In2BiSbSe4 (P2/m) | DFT (PBEsol) | volume of the unit cell 214.0 Å³ | number of formula units Z 1
HfZrTi6Mn4 (I4/mmm) | DFT (PBEsol) | unit-cell volume 356.3 Å³ | number of formula units Z 2 | volume per atom 14.85 Å³
Pd3PtGe2Si2 (Pm) | DFT (PBE) | unit cell volume (Z = 1) 127.3 Å³
Ba5Ga5Ge (P-6m2) | DFT (r2SCAN) | volume of the unit cell 332.4 Å³ | number of atoms in the cell 11